First-principles data

Sc2ZrWO8 (space group I-4) / DD-r2SCANH with spin-orbit coupling / excess of the least direct gap over the band gap by DD-r2SCANH 0.18 eV
ferroelectric lithium tantalate, conduction-band electrons / PBEsol on HSE06 bands+SOC / conductivity mass at 300 K (a) 2.3 m_e / conductivity mass at 300 K (c) 0.95 m_e
Rb2ZrSeS2 (space group Cmcm) / r2SCAN+rVV10 / electrons per atom (filled shells, Rb 4p) 6.0 / band centre from the valence band top (filled shells, Rb 4p) -10.50 eV / electrons per atom (filled shells, Zr 4d) 2.7 / electrons per atom (filled shells, Se 4p) 4.9 / band centre from the valence band top (filled shells, Se 4p) -1.12 eV / electrons per atom (filled shells, S 3p) 4.9
K2Pr4O2Cl9 (space group P21/m) / r2SCAN+rVV10 (remark: 4f levels left out) / energy above hull 46 meV/atom / density 3.81 g/cm³ / net moment without 4f moments 1 μB per formula unit
CrMo2Se2S4 (space group R3m) / r2SCAN+rVV10 shifted to the HSE06 gap / calculated onset above band gap 0.57 eV / onset of direct absorption at 10 per μm 0.83 eV / direct absorption at 589 nm 15 per μm / efficiency of an ideal solar cell 0.5 μm thick by direct absorption 1.5 %
1L-PtSe2 contacted by HfTe2 / r2SCAN+rVV10 / unrelaxed work of separation 0.250 J/m² / spacing 3.53 Å / work function of the contact 4.88 eV / change of vacuum level on adding the sheet 0.0485 eV
NiPt (space group P4/nmm) / r2SCAN / log moment slope with log volume 0.79 / hydrostatic bulk modulus 236 GPa
VPd2Pt (space group P4/mmm) / r2SCAN / density 13 g/cm³